Calculated properties

Ni3GaTe2 (space group P63/mmc) was studied in r2SCAN, where its volume of the unit cell equals 843.8 Å³, its number of formula units Z equals 8 and its volume per atom equals 17.58 Å³.

Within LDA, Al2BeThYSi3 (space group P3m1) is found to have a volume of the conventional unit cell (8 atoms) of 149.5 Å³.

Ir3Ru (space group Pmmm) was studied in r2SCAN+SOC, where its unit-cell volume (4 atoms) equals 56.14 Å³.

Within LDA, LiBr (space group Pm-3m) is found to have a conventional cell volume of 39.70 Å³ and a number of atoms in the cell of 2.

Within BEEF-vdW, Ba4Pt4Zn3Cd (space group Imm2) is found to have a unit-cell volume of 671.7 Å³ and a number of formula units Z of 2.

YSi2TaO8 (space group I-4m2) was studied in MACE-MPA-0 (machine-learned potential), where its conventional cell volume equals 274.1 Å³ and its number of atoms in the cell equals 24.

Within PBEsol, ZnIn3Se3S (space group Pm-3m) is found to have a unit cell volume (8 atoms) of 177.9 Å³.

Within MACE-MPA-0 (machine-learned potential), Bi8Sr5Ba3O20 (space group Pm) is found to have a unit cell volume (36 atoms) of 774.1 Å³ and a volume per atom of 21.50 Å³.